ScTi2Al5 in #139 was studied in PBEsol with the coupling to phonons, where its Sommerfeld constant γ equals 14.07 mJ/(mol K²).